Simulation summary

- rutile HfO2, carbon atom occupying an oxygen lattice site: r²SCAN with HSE06 band edges (remark: further charges may be stable) zero-phonon line (ZPL) for hole capture at q = +3 2.97 eV, relaxation energy for hole capture in charge state +3 1.77 eV, average phonon energy for hole capture in charge state +3 65 meV, classical barrier for nonradiative hole capture in charge state +3 0.20 eV, vertical emission energy for radiative hole capture by the +3 state 1.20 eV, emission linewidth at 300 K for hole capture by the +3 charge state 0.86 eV
- KAgO [I4/mmm], F on O's site: r²SCAN with HSE06 band edges zero-phonon line (ZPL) for hole capture at q = 0 1.92 eV, relaxation energy for hole capture in charge state 0 0.78 eV, average phonon energy for hole capture in charge state 0 29 meV, lower limit on the Huang–Rhys factor for hole capture by a center of charge 0 26.3, classical barrier for nonradiative hole capture in charge state 0 0.43 eV, vertical emission energy for radiative hole capture by the 0 state 1.15 eV
- monoclinic Cu2S3SiTeZn [No. 8], nickel atom occupying a zinc lattice site: r²SCAN with HSE06 band edges (remark: further charges may be stable) zero-phonon line (ZPL) for hole capture at q = -1 0.98 eV, relaxation energy for hole capture in charge state -1 0.13 eV, vertical emission energy for radiative hole capture by the -1 state 0.85 eV, emission linewidth at 300 K for hole capture by the -1 charge state 0.19 eV
- orthorhombic Be2N3P [No. 36], oxygen atom occupying a nitrogen lattice site, site 8b at 0.16 0.17 0.38: r²SCAN with HSE06 band edges (remark: further charges may be stable) zero-phonon line (ZPL) for hole capture at q = -1 4.59 eV, relaxation energy for hole capture in charge state -1 1.41 eV, average phonon energy for hole capture in charge state -1 83 meV, lower limit on the Huang–Rhys factor for hole capture by a center of charge -1 16.9, classical barrier for nonradiative hole capture in charge state -1 1.81 eV, vertical emission energy for radiative hole capture by the -1 state 3.19 eV
- pyrochlore-type O7Sc2Si2, aluminum atom occupying a silicon lattice site: r²SCAN with HSE06 band edges (remark: further charges may be stable) zero-phonon line energy E_ZPL for capture of an electron by the defect with charge 0 4.87 eV, Franck–Condon shift for electron capture at charge 0 1.19 eV, mean phonon energy ħω for electron capture at q = 0 69 meV, lower bound on the Huang–Rhys factor S for electron capture in charge state 0 17.2, classical activation energy for non-radiative electron capture by a centre of charge 0 2.84 eV, emission peak energy for radiative electron capture in charge state 0 3.68 eV
- orthorhombic GaMg2N4Sb [No. 31], lithium atom occupying a magnesium lattice site: r²SCAN with HSE06 band edges (remark: further charges may be stable) zero-phonon line energy E_ZPL for capture of an electron by the defect with charge 0 1.65 eV, Franck–Condon shift for electron capture at charge 0 0.51 eV, mean phonon energy ħω for electron capture at q = 0 57 meV, lower bound on the Huang–Rhys factor S for electron capture in charge state 0 8.9, classical activation energy for non-radiative electron capture by a centre of charge 0 0.64 eV, emission peak energy for radiative electron capture in charge state 0 1.14 eV
- witherite (BaCO3) [Pnma], K on Ba's site: r²SCAN with HSE06 band edges (remark: further charges may be stable) zero-phonon line energy E_ZPL for capture of an electron by the defect with charge 0 4.68 eV, Franck–Condon shift for electron capture at charge 0 1.10 eV, mean phonon energy ħω for electron capture at q = 0 65 meV, lower bound on the Huang–Rhys factor S for electron capture in charge state 0 16.8, classical activation energy for non-radiative electron capture by a centre of charge 0 2.92 eV, emission peak energy for radiative electron capture in charge state 0 3.58 eV
- rhombohedral LiSe2Tb [No. 166], terbium-site vacancy: r²SCAN with HSE06 band edges (remark: further charges may be stable) zero-phonon line energy E_ZPL for capture of an electron by the defect with charge +1 1.25 eV, Franck–Condon shift for electron capture at charge +1 1.19 eV, mean phonon energy ħω for electron capture at q = +1 13 meV, lower bound on the Huang–Rhys factor S for electron capture in charge state +1 94.7, classical activation energy for non-radiative electron capture by a centre of charge +1 0.00 eV
- Ge5Si11 [Cm], Ge vacancy, site 2a at 0.87 0 0.06: r²SCAN with HSE06 band edges zero-phonon line (ZPL) for hole capture at q = -1 0.57 eV, relaxation energy for hole capture in charge state -1 0.17 eV, average phonon energy for hole capture in charge state -1 22 meV, lower limit on the Huang–Rhys factor for hole capture by a center of charge -1 7.5, classical barrier for nonradiative hole capture in charge state -1 0.24 eV, vertical emission energy for radiative hole capture by the -1 state 0.40 eV
- Na2PdO2 [Immm], C on O's site: r²SCAN with HSE06 band edges zero-phonon line (ZPL) for hole capture at q = -1 1.98 eV, relaxation energy for hole capture in charge state -1 0.36 eV, average phonon energy for hole capture in charge state -1 59 meV, lower limit on the Huang–Rhys factor for hole capture by a center of charge -1 6.2, classical barrier for nonradiative hole capture in charge state -1 1.80 eV, vertical emission energy for radiative hole capture by the -1 state 1.62 eV
- cubic Cl6Cs2Ge [No. 225], germanium-site vacancy: r²SCAN+rVV10 with HSE06 band edges zero-phonon line energy E_ZPL for capture of an electron by the defect with charge +1 2.53 eV, Franck–Condon shift for electron capture at charge +1 1.38 eV, emission peak energy for radiative electron capture in charge state +1 1.16 eV, luminescence band width at 300 K for capture of an electron by the defect with charge +1 0.65 eV
- rhombohedral AlSbTeZn [No. 160], oxygen atom occupying an antimony lattice site: r²SCAN+rVV10 with HSE06 band edges zero-phonon line (ZPL) for hole capture at q = 0 1.29 eV, relaxation energy for hole capture in charge state 0 0.13 eV, average phonon energy for hole capture in charge state 0 29 meV, lower limit on the Huang–Rhys factor for hole capture by a center of charge 0 4.5, classical barrier for nonradiative hole capture in charge state 0 2.60 eV, vertical emission energy for radiative hole capture by the 0 state 1.16 eV
- monoclinic BaGa2O8Si2 [No. 15], magnesium atom occupying a gallium lattice site, site 8f at 0.13 0.43 0.89: r²SCAN with HSE06 band edges (remark: further charges may be stable) zero-phonon line energy E_ZPL for capture of an electron by the defect with charge 0 3.95 eV, Franck–Condon shift for electron capture at charge 0 1.51 eV, mean phonon energy ħω for electron capture at q = 0 70 meV, classical activation energy for non-radiative electron capture by a centre of charge 0 0.99 eV, emission peak energy for radiative electron capture in charge state 0 2.44 eV, luminescence band width at 300 K for capture of an electron by the defect with charge 0 0.82 eV
- BeSnAsP [I212121], Sb on Sn's site: r²SCAN with HSE06 band edges (remark: further charges may be stable) zero-phonon line (ZPL) for hole capture at q = 0 0.96 eV, relaxation energy for hole capture in charge state 0 0.24 eV, average phonon energy for hole capture in charge state 0 31 meV, lower limit on the Huang–Rhys factor for hole capture by a center of charge 0 7.7, classical barrier for nonradiative hole capture in charge state 0 0.54 eV, vertical emission energy for radiative hole capture by the 0 state 0.72 eV
- Tb3WO6(BO3) [P63], Tb vacancy: r²SCAN with HSE06 band edges (remark: further charges may be stable) zero-phonon line energy E_ZPL for capture of an electron by the defect with charge -2 2.77 eV, Franck–Condon shift for electron capture at charge -2 1.66 eV, mean phonon energy ħω for electron capture at q = -2 51 meV, lower bound on the Huang–Rhys factor S for electron capture in charge state -2 32.5, classical activation energy for non-radiative electron capture by a centre of charge -2 0.18 eV, emission peak energy for radiative electron capture in charge state -2 1.11 eV
- monoclinic S3Sn2Te [No. 12], sulfur-on-tin antisite, site 4i at 0.25 0 0.5: r²SCAN+rVV10 with HSE06 band edges (remark: further charges may be stable) zero-phonon line (ZPL) for hole capture at q = +1 0.56 eV, classical barrier for nonradiative hole capture in charge state +1 0.00 eV
- α-Si3N4 [P31c], Si vacancy, site 6c at 0.08 0.51 0: r²SCAN with HSE06 band edges (remark: further charges may be stable) zero-phonon line (ZPL) for hole capture at q = -3 3.57 eV, relaxation energy for hole capture in charge state -3 1.81 eV, average phonon energy for hole capture in charge state -3 28 meV, lower limit on the Huang–Rhys factor for hole capture by a center of charge -3 63.8, classical barrier for nonradiative hole capture in charge state -3 0.43 eV, vertical emission energy for radiative hole capture by the -3 state 1.76 eV
- hexagonal Se4Te2W3 [No. 187], tellurium-on-tungsten antisite, site 1a at 0 0 0: r²SCAN+rVV10 with HSE06 band edges (remark: further charges may be stable) zero-phonon line energy E_ZPL for capture of an electron by the defect with charge +1 0.63 eV, Franck–Condon shift for electron capture at charge +1 0.07 eV, emission peak energy for radiative electron capture in charge state +1 0.56 eV, luminescence band width at 300 K for capture of an electron by the defect with charge +1 0.14 eV
- cubic Cd3MgTe4 [No. 215], cadmium-on-tellurium antisite: r²SCAN+rVV10 with HSE06 band edges (remark: further charges may be stable) zero-phonon line (ZPL) for hole capture at q = +1 1.00 eV, relaxation energy for hole capture in charge state +1 0.42 eV, average phonon energy for hole capture in charge state +1 12 meV, classical barrier for nonradiative hole capture in charge state +1 0.21 eV, vertical emission energy for radiative hole capture by the +1 state 0.59 eV, emission linewidth at 300 K for hole capture by the +1 charge state 0.35 eV
- orthorhombic Ba3F10Hf [No. 63], hafnium-on-barium antisite, site 4c at 0 0.11 0.25: r²SCAN with HSE06 band edges zero-phonon line (ZPL) for hole capture at q = 0 6.93 eV, relaxation energy for hole capture in charge state 0 1.90 eV, average phonon energy for hole capture in charge state 0 30 meV, vertical emission energy for radiative hole capture by the 0 state 5.04 eV, emission linewidth at 300 K for hole capture by the 0 charge state 0.78 eV
- 2H-WSe2 [P63/mmc], interstitial Co: HSE06 zero-phonon line (ZPL) for hole capture at q = 0 1.25 eV, relaxation energy for hole capture in charge state 0 0.22 eV, average phonon energy for hole capture in charge state 0 23 meV, lower limit on the Huang–Rhys factor for hole capture by a center of charge 0 9.8, classical barrier for nonradiative hole capture in charge state 0 1.20 eV, vertical emission energy for radiative hole capture by the 0 state 1.03 eV
- monoclinic As2O4Zn [No. 14], arsenic-on-zinc antisite: r²SCAN+rVV10 with HSE06 band edges (remark: further charges may be stable) zero-phonon line (ZPL) for hole capture at q = 0 3.01 eV, relaxation energy for hole capture in charge state 0 1.63 eV, average phonon energy for hole capture in charge state 0 39 meV, lower limit on the Huang–Rhys factor for hole capture by a center of charge 0 42.2, classical barrier for nonradiative hole capture in charge state 0 0.29 eV, vertical emission energy for radiative hole capture by the 0 state 1.38 eV
- Ga2O4Zn spinel, lithium atom occupying a zinc lattice site: r²SCAN with HSE06 band edges zero-phonon line energy E_ZPL for capture of an electron by the defect with charge 0 3.48 eV, Franck–Condon shift for electron capture at charge 0 1.08 eV, mean phonon energy ħω for electron capture at q = 0 58 meV, lower bound on the Huang–Rhys factor S for electron capture in charge state 0 18.7, classical activation energy for non-radiative electron capture by a centre of charge 0 1.34 eV, emission peak energy for radiative electron capture in charge state 0 2.40 eV
- tetragonal As5Co5Ta4 [No. 82], phosphorus atom occupying an arsenic lattice site, site 8g at 0.09 0.21 0.75: r²SCAN with HSE06 band edges zero-phonon line energy E_ZPL for capture of an electron by the defect with charge +1 1.15 eV, Franck–Condon shift for electron capture at charge +1 0.33 eV, mean phonon energy ħω for electron capture at q = +1 29 meV, lower bound on the Huang–Rhys factor S for electron capture in charge state +1 11.5, classical activation energy for non-radiative electron capture by a centre of charge +1 0.52 eV, emission peak energy for radiative electron capture in charge state +1 0.82 eV
- orthorhombic Ag3PSe4 [No. 31], strontium atom occupying a silver lattice site, site 2a at 0 0.16 0: r²SCAN with HSE06 band edges zero-phonon line (ZPL) for hole capture at q = -1 0.96 eV, relaxation energy for hole capture in charge state -1 0.37 eV, average phonon energy for hole capture in charge state -1 15 meV, classical barrier for nonradiative hole capture in charge state -1 0.24 eV, vertical emission energy for radiative hole capture by the -1 state 0.59 eV, emission linewidth at 300 K for hole capture by the -1 charge state 0.33 eV
- orthorhombic HgMg3S4 [No. 31], sulfur-site vacancy, site 4b at 0.24 0.34 0.13: r²SCAN with HSE06 band edges (remark: further charges may be stable) zero-phonon line energy E_ZPL for capture of an electron by the defect with charge +1 2.05 eV, Franck–Condon shift for electron capture at charge +1 1.26 eV, mean phonon energy ħω for electron capture at q = +1 18 meV, lower bound on the Huang–Rhys factor S for electron capture in charge state +1 69.8, classical activation energy for non-radiative electron capture by a centre of charge +1 0.12 eV, emission peak energy for radiative electron capture in charge state +1 0.79 eV
- BaBi2B4O10 [P21/c], Ba on Bi's site, site 4e at 0.27 0.65 0.63: r²SCAN with HSE06 band edges (remark: further charges may be stable) zero-phonon line energy E_ZPL for capture of an electron by the defect with charge 0 3.46 eV, Franck–Condon shift for electron capture at charge 0 1.24 eV, mean phonon energy ħω for electron capture at q = 0 86 meV, classical activation energy for non-radiative electron capture by a centre of charge 0 1.01 eV, emission peak energy for radiative electron capture in charge state 0 2.23 eV, luminescence band width at 300 K for capture of an electron by the defect with charge 0 0.80 eV
- triclinic O9P2Ti2 [No. 2], fluorine atom occupying an oxygen lattice site, site 2i at 0.25 1.0 0.11: r²SCAN with HSE06 band edges (remark: further charges may be stable) zero-phonon line (ZPL) for hole capture at q = 0 3.48 eV, relaxation energy for hole capture in charge state 0 1.00 eV, average phonon energy for hole capture in charge state 0 106 meV, lower limit on the Huang–Rhys factor for hole capture by a center of charge 0 9.4, classical barrier for nonradiative hole capture in charge state 0 1.54 eV, vertical emission energy for radiative hole capture by the 0 state 2.48 eV
- beta-Mg2O7V2, silicon atom occupying a vanadium lattice site, site 2i at 0.36 0.29 0.86: HSE06 zero-phonon line energy E_ZPL for capture of an electron by the defect with charge 0 3.35 eV, Franck–Condon shift for electron capture at charge 0 1.32 eV, mean phonon energy ħω for electron capture at q = 0 70 meV, lower bound on the Huang–Rhys factor S for electron capture in charge state 0 19.0, classical activation energy for non-radiative electron capture by a centre of charge 0 0.78 eV, emission peak energy for radiative electron capture in charge state 0 2.03 eV
- monoclinic C6H11N3 [No. 15], hydrogen-site vacancy, site 8f at 0.25 0.42 0.23: r²SCAN+rVV10 with HSE06 band edges zero-phonon line energy E_ZPL for capture of an electron by the defect with charge +1 3.29 eV, Franck–Condon shift for electron capture at charge +1 0.94 eV, mean phonon energy ħω for electron capture at q = +1 135 meV, classical activation energy for non-radiative electron capture by a centre of charge +1 1.48 eV, emission peak energy for radiative electron capture in charge state +1 2.36 eV, luminescence band width at 300 K for capture of an electron by the defect with charge +1 0.84 eV
- Ca6Bi2AsP [P21/c], As vacancy: r²SCAN+rVV10 with HSE06 band edges zero-phonon line energy E_ZPL for capture of an electron by the defect with charge +2 0.69 eV, Franck–Condon shift for electron capture at charge +2 0.31 eV, mean phonon energy ħω for electron capture at q = +2 21 meV, lower bound on the Huang–Rhys factor S for electron capture in charge state +2 14.6, classical activation energy for non-radiative electron capture by a centre of charge +2 0.12 eV, emission peak energy for radiative electron capture in charge state +2 0.38 eV
- double perovskite Ba2O6SbSc, nitrogen atom occupying an oxygen lattice site: r²SCAN with HSE06 band edges zero-phonon line energy E_ZPL for capture of an electron by the defect with charge 0 3.16 eV